Ca2YbBe3Si3 (P-6m2) by r2SCAN => total spin moment 0.04 μB per formula unit
MnNi7 (P-6m2) by r2SCAN (remark: another spin order may be lower) => total spin moment 8.79 μB per formula unit
InAlN2 (Cm) by r2SCAN => total spin moment 0.00 μB per formula unit
Y2RuPd (Fm-3m) by r²SCAN+rVV10 => total spin moment 0.00 μB per formula unit
RuCo3Ni (R3m) by PBEsol (remark: another spin order may be lower) => total spin moment 4.91 μB per formula unit
RuGe2 (C2/m) by r2SCAN => total spin moment 0.00 μB per formula unit
Tl2ZrF6 (Fm-3m) by r²SCAN+rVV10 => total spin moment 0.00 μB per formula unit
CuCdInSe3 (I-42d) by r²SCAN+rVV10 => total spin moment 0.00 μB per formula unit
Sc2CoCuSn2 (Pmc21) by LDA => total spin moment 0.00 μB per formula unit
Ba8CaSn7O16 (P1) by r²SCANh => total spin moment 0.00 μB per formula unit
Rb2Sn3O7 (Pnma) by r2SCAN => total spin moment 0.00 μB per formula unit
Ti3GeO8 (Cmmm) by HSE06 => total spin moment 0.00 μB per formula unit